{"compound": "Na3AsS3", "space_group": "P213", "system": "F on S's site", "method": "r2SCAN with HSE06 band edges", "(+/0) CTL above the VBM [eV]": 1.40, "donor ionization energy (+/0) [eV]": 2.04, "acceptor ionization energy (0/-) [eV]": 2.30, "(0/-) CTL below the CBM [eV]": 1.13}
{"compound": "Si", "system": "Si self-interstitial paired with a substitutional Zn dopant", "method": "HSE06", "remark": "Zn_Si–Si_i(+1) has rearranged away from the named sites; Zn_Si–Si_i(0) has rearranged away from the named sites", "(+/0) CTL above the VBM [eV]": 0.72, "donor ionization energy (+/0) [eV]": 0.42}
{"compound": "Cd4SeS3", "space_group": "Pmn21", "system": "Cd vacancy, site 2a at 0 0.16 0", "method": "r2SCAN+rVV10 with HSE06 band edges", "remark": "further charges may be stable", "(-/2-) CTL above the VBM [eV]": 1.08, "(-/2-) CTL below the CBM [eV]": 0.96}
{"compound": "orthorhombic SrHfO3", "space_group": "Pnma", "system": "antisite Hf on the Sr sublattice", "method": "r2SCAN with HSE06 band edges", "(2+/+) CTL above the VBM [eV]": 5.14, "(-/2-) CTL above the VBM [eV]": 5.61, "(-/2-) CTL below the CBM [eV]": 0.25}
{"compound": "triclinic La2W2O9", "system": "substitutional Zr on the La site, crystallographic site 2i, (x, y, z) = (0.34, 0.85, 0.74)", "method": "HSE06", "remark": "further charges may be stable", "(+/0) CTL above the VBM [eV]": 3.77, "donor ionization energy (+/0) [eV]": 0.72}
{"compound": "orthorhombic Sb2Se3", "space_group": "Pnma", "system": "substitutional Ge on the Sb site, Wyck. 4c, x/a = 0.36, y/b = 0.25, z/c = 0.96", "method": "DD-RSH-CAM", "(+/-) CTL above the VBM [eV]": 0.56, "(+/-) CTL below the CBM [eV]": 0.83}
{"compound": "orthorhombic-II HfO2", "system": "Hf monovacancy", "method": "r2SCAN with HSE06 band edges", "(3-/4-) CTL above the VBM [eV]": 2.08, "(3-/4-) CTL below the CBM [eV]": 2.89}
{"compound": "Cu2CdSiSe2S2", "space_group": "C2", "system": "Sm on Cd's site", "method": "r2SCAN with HSE06 band edges", "remark": "4f levels left out", "(+/0) CTL above the VBM [eV]": 1.84, "donor ionization energy (+/0) [eV]": 0.02}
{"compound": "YVO4", "space_group": "I41/amd", "system": "interstitial O", "method": "r2SCAN with HSE06 band edges", "(2+/+) CTL above the VBM [eV]": 0.04, "(2+/+) CTL below the CBM [eV]": 4.45, "(+/0) CTL above the VBM [eV]": 1.07, "donor ionization energy (+/0) [eV]": 3.42, "(0/2-) CTL above the VBM [eV]": 3.28, "(0/2-) CTL below the CBM [eV]": 1.21}
{"compound": "ZnO", "system": "H interstitial defect paired with a H interstitial defect", "method": "r2SCAN", "(2+/0) CTL above the VBM [eV]": 1.35}
{"compound": "Ag2BeSnSe4", "space_group": "I-4", "system": "Al on Be's site", "method": "DD-RSH-CAM", "(+/0) CTL above the VBM [eV]": 1.75, "donor ionization energy (+/0) [eV]": 0.02}
{"compound": "Mg2Si2AsP3", "space_group": "C2", "system": "Nb on Si's site", "method": "DD-RSH-CAM", "(+/0) CTL above the VBM [eV]": 0.88, "donor ionization energy (+/0) [eV]": 1.21, "acceptor ionization energy (0/-) [eV]": 1.84, "(0/-) CTL below the CBM [eV]": 0.25}
{"compound": "delafossite YCuO2", "space_group": "R-3m", "system": "substitutional Mg on the Cu site", "method": "r2SCAN with HSE06 band edges", "(+/0) CTL above the VBM [eV]": 2.56, "donor ionization energy (+/0) [eV]": 1.35, "acceptor ionization energy (0/-) [eV]": 2.79, "(0/-) CTL below the CBM [eV]": 1.12, "(-/2-) CTL above the VBM [eV]": 3.60, "(-/2-) CTL below the CBM [eV]": 0.32}
{"compound": "2H-SiC", "space_group": "P6_3mc", "system": "H interstitial defect", "method": "r2SCAN with HSE06 band edges", "(+/-) CTL above the VBM [eV]": 1.79, "(+/-) CTL below the CBM [eV]": 1.37}
{"compound": "Y2SiO5", "space_group": "P2_1/c", "system": "substitutional F on the O site, reduced coordinates (0.11, 0.12, 0.94), position 4e", "method": "r2SCAN with HSE06 band edges", "remark": "further charges may be stable", "(+/0) CTL above the VBM [eV]": 5.56, "donor ionization energy (+/0) [eV]": 0.96}
{"compound": "Au(SeO3)Cl", "space_group": "P-1", "system": "S on Cl's site, site 2i at 0.27 0.2 0.43", "method": "r2SCAN+rVV10 with HSE06 band edges", "(+/0) CTL above the VBM [eV]": 1.06, "donor ionization energy (+/0) [eV]": 1.69, "acceptor ionization energy (0/-) [eV]": 2.41, "(0/-) CTL below the CBM [eV]": 0.35}
{"compound": "BaTe3", "space_group": "P-42_1m", "system": "substitutional Sb on the Te site, Wyck. 2c, x/a = 0, y/b = 0.5, z/c = 0.12", "method": "r2SCAN+rVV10 with HSE06 band edges", "remark": "further charges may be stable", "(+/-) CTL above the VBM [eV]": 0.55, "(+/-) CTL below the CBM [eV]": 0.95}
{"compound": "ordered Hf0.5Zr0.5O2", "space_group": "Pc", "system": "Hf monovacancy paired with substitutional F on the O site, chemically ordered alloy", "method": "HSE06", "remark": "the host may rearrange around F_O–v_Hf(0); F_O–v_Hf can rearrange into a lower defect", "(0/3-) CTL above the VBM [eV]": 1.70, "(0/3-) CTL below the CBM [eV]": 3.88}
{"compound": "pre-perovskite PbTiO3", "space_group": "I4/m", "system": "interstitial O", "method": "HSE06", "(0/2-) CTL above the VBM [eV]": 1.91, "(0/2-) CTL below the CBM [eV]": 1.60}
{"compound": "perovskite CaSnO3", "system": "Ca monovacancy", "method": "r2SCAN with HSE06 band edges", "remark": "further charges may be stable", "(-/2-) CTL above the VBM [eV]": 1.74, "(-/2-) CTL below the CBM [eV]": 2.45}
{"compound": "K3Cd2SbO6", "space_group": "C2/m", "system": "K monovacancy, at (x, y, z) = (0, 0.32, 0), Wyckoff 4g", "method": "r2SCAN with HSE06 band edges", "remark": "further charges may be stable", "acceptor ionization energy (0/-) [eV]": 0.86, "(0/-) CTL below the CBM [eV]": 2.47}
{"compound": "ordered AlSb0.5As0.5", "space_group": "I-42d", "system": "substitutional Si on the Al site", "method": "HSE06", "(+/0) CTL above the VBM [eV]": 1.76, "donor ionization energy (+/0) [eV]": 0.07, "acceptor ionization energy (0/-) [eV]": 1.81, "(0/-) CTL below the CBM [eV]": 0.02}
{"compound": "YSc2N3", "space_group": "P-3m1", "system": "N self-interstitial", "method": "r2SCAN with HSE06 band edges", "remark": "further charges may be stable", "acceptor ionization energy (0/-) [eV]": 0.84}
{"compound": "DyBi2O4I", "space_group": "P4/mmm", "system": "Dy vacancy", "method": "r2SCAN with HSE06 band edges", "remark": "4f levels left out", "(2-/3-) CTL above the VBM [eV]": 0.50, "(2-/3-) CTL below the CBM [eV]": 1.67}
{"compound": "K5AuP2", "space_group": "P63/mmc", "system": "Er on Au's site", "method": "DD-RSH-CAM", "remark": "4f levels left out", "(2+/+) CTL above the VBM [eV]": 0.05, "(2+/+) CTL below the CBM [eV]": 1.65, "(+/0) CTL above the VBM [eV]": 0.94, "donor ionization energy (+/0) [eV]": 0.76}
{"compound": "a-InGaZnO4", "system": "substitutional Te on the In site, site-averaged", "method": "HSE06", "remark": "this method failed its lab check; a learned potential made the glass; often metastable", "(+/0) CTL above the VBM [eV]": 3.47, "donor ionization energy (+/0) [eV]": -0.76}
{"compound": "K2MgH4", "space_group": "I4/mmm", "system": "substitutional Zn on the Mg site", "method": "HSE06", "(2+/0) CTL above the VBM [eV]": 1.60, "(2+/0) CTL below the CBM [eV]": 2.92}
{"compound": "Na3Cd2AsO6", "space_group": "C2/m", "system": "V on Cd's site", "method": "HSE06", "remark": "further charges may be stable", "(3+/2+) CTL above the VBM [eV]": 0.05, "(3+/2+) CTL below the CBM [eV]": 2.92, "(2+/+) CTL above the VBM [eV]": 0.98, "(2+/+) CTL below the CBM [eV]": 1.98}
{"compound": "Sr3WO6", "space_group": "R-3", "system": "substitutional Li on the Sr site", "method": "r2SCAN with HSE06 band edges", "acceptor ionization energy (0/-) [eV]": 1.59, "(0/-) CTL below the CBM [eV]": 3.14}
{"compound": "ordered Hg0.25Zn0.75Se", "space_group": "Pmn2_1", "system": "Hg monovacancy", "method": "r2SCAN+rVV10 with HSE06 band edges", "remark": "further charges may be stable", "(-/2-) CTL above the VBM [eV]": 0.59, "(-/2-) CTL below the CBM [eV]": 1.11}
{"compound": "ScInS2", "space_group": "R-3m", "system": "substitutional Sn on the In site", "method": "HSE06", "(+/3-) CTL above the VBM [eV]": 0.59, "(+/3-) CTL below the CBM [eV]": 0.24}
{"compound": "GeSi7", "space_group": "P-43m", "system": "Sb on Ge's site", "method": "HSE06", "(+/0) CTL above the VBM [eV]": 0.93, "donor ionization energy (+/0) [eV]": 0.03}